DFT results

formula; symmetry; system; method; result; observed
Sc2InN; No. 194; -; DFT (PBEsol); formation energy from the elements -1.29 eV atom⁻¹; -
rock-salt barium telluride; -; -1% (110) biaxial strain; PBE+D3(BJ); calculated lowest direct band-gap energy E_dir 1.891 eV; -
FeRuP8; C2; -; r2SCAN meta-GGA; "effective hole mass mh* along the direction of largest mass 1.131 m0; splitting between the top two valence bands at the VBM 1.10 eV; electron Fermi surface complexity factor 6.2"; -
1T-platinum diselenide; No. 164; 2D sheet, layer count 3; PBE+D3(BJ); cleavage energy 0.73 J m⁻²; -
La2CeO5; P21/m; -; r2SCAN meta-GGA; "volumetric mass density 6.50 g/cc; energy relative to competing phases 11 meV atom⁻¹; E_coh 6.94 eV atom⁻¹"; -
AgMoF8; No. 4; -; r2SCAN+U; "volumetric mass density 3.56 g/cc; energy relative to competing phases 36 meV atom⁻¹"; -
antifluorite lithia; -; -1% (001) biaxial strain; PET-OMAD-S (machine-learned potential); "Tr(κL)/3 at 300 K 20.90 W/m·K; lattice thermal conductivity κ⊥ (normal to c) at 300 K 20.54 W/m·K; κL along the c axis at 300 K 21.62 W/m·K; orientation-averaged phonon thermal conductivity at 300 K for isotopically pure material 21.59 W/m·K"; -
CdZn(CO3)2; P-1; temperature: 300; Boltzmann equation in r2SCAN; "κl,avg at T = 300 K (r²SCAN) 2.2 W/m·K; lattice contribution to the thermal conductivity along the least conducting axis at 300 K, calculated by solving the BTE with the r²SCAN functional 1.94 W/m·K; lattice thermal conductivity anisotropy ratio κ_max/κ_min at 300 K (BTE, r2SCAN) 1.27; mean fractional phonon linewidth ⟨Γ/ω⟩ at T = 300 K from r²SCAN 3.7 %; relative coherence contribution to the lattice thermal conductivity at 300 K (BTE, r2SCAN) 24 %"; -
Ag3CoF6; P21/c; -; r2SCAN+U; "largest local moment 3.08 μB; magnetization 0.00 T; energy gain of the FM state over the most stable alternative spin configuration -4 meV per magnetic atom"; -
LiMn2BO4; No. 7; double counting: following, kelvin: 600; PBEsol+DMFT at 600 K, paramagnetic; "PM-phase electronic gap within DMFT 4.3 eV; largest long-lived local moment along one axis in paramagnetic DMFT 4.8 μB; largest instantaneous local magnetic moment along one axis from DMFT 4.83 μB"; -
Ba2CaAl3Si3; No. 155; -; r2SCAN meta-GGA; "volumetric mass density 3.36 g/cc; energy relative to competing phases 33 meV atom⁻¹; E_coh 3.87 eV atom⁻¹; DOS at EF 0.46 per eV per atom"; -
AgCu3S2; No. 4; -; r2SCAN meta-GGA; "volumetric mass density 5.49 g/cc; energy relative to competing phases 61 meV atom⁻¹; E_coh 3.57 eV atom⁻¹"; -
Li2HgCl4; No. 121; -; r2SCAN+rVV10; formation energy from the elements -1.52 eV atom⁻¹; -
MgNiB; No. 180; -; r2SCAN meta-GGA; net magnetic moment μ 0.00 μB/atom; -
lanthanum titanium trioxide; No. 74; -; r2SCAN meta-GGA; formation energy from the elements -3.51 eV atom⁻¹; -
B1 lithium hydride; -; -; evGW0 from PBE; Eg^dir (evGW₀) 5.28 eV; -
TaTiW2; No. 123; -; MACE-MPA-0 (machine-learned potential); atomic volume 16.6 Å³/atom; -
strontium metasilicate; No. 221; -; r2SCAN meta-GGA; "volumetric mass density 5.59 g/cc; energy relative to competing phases 287 meV atom⁻¹"; SrSiO3 (hexagonal SrSiO3): density = 3.65 g/cm³ (single crystal)
Li10Ca2O7; No. 164; -; r2SCAN meta-GGA; "volumetric mass density 2.47 g/cc; energy relative to competing phases 11 meV atom⁻¹; E_coh 4.33 eV atom⁻¹"; -
potassium magnesium hydride; No. 221; -2.25% [111] uniaxial strain, lateral dimensions fixed; HSE06 hybrid DFT; calculated lowest direct band-gap energy E_dir 5.963 eV; -
Sr3Co(CN)3; No. 176; -; r2SCAN meta-GGA; "volumetric mass density 3.78 g/cc; energy relative to competing phases -100 meV atom⁻¹; E_coh 5.47 eV atom⁻¹"; -
LuFe2HfO6; No. 11; -; r2SCAN+U; formation energy from the elements -2.83 eV atom⁻¹; -
LiCu2TaSe4; No. 111; temperature: 300; Boltzmann equation in PET-MAD, on a structure that the potential relaxed and DFT didn't; "average lattice thermal conductivity at 300 K from the Boltzmann transport equation with a machine-learned potential 4.87 W/m·K; MLIP-BTE lattice thermal conductivity κL in the best-conducting direction at 300 K 6.02 W/m·K; LTC in the most thermally resistive direction at 300 K from the phonon Boltzmann equation with MLIP force constants 2.57 W/m·K; max-to-min anisotropy ratio of the phonon thermal conductivity at 300 K from BTE calculations with a machine-learned force field 2.34; average lattice thermal conductivity without isotope scattering at 300 K from the Boltzmann transport equation with a machine-learned interatomic potential 4.93 W/m·K; average phonon broadening relative to mode frequency at 300 K from the BTE with a machine-learning force field 2.5 %"; -
ZrWC; No. 156; -; PET-OMat-S (machine-learned potential); wavenumber of the lowest-lying optical phonon at the Brillouin zone centre (negative if imaginary) 141.5 1/cm; -